fluorite-type PtSn2 (space group Fm-3m) by PET-OMAD-S (machine-learned potential) => lowest optical phonon at the zone centre (negative if imaginary) 128.4 cm⁻¹, mean linear thermal expansion coefficient at 300 K 12.69 10⁻⁶/K, mean Grüneisen parameter at 300 K 1.952, heat capacity at constant pressure at 300 K 74.61 J/(mol K), entropy at 298.15 K 132.66 J/(mol K)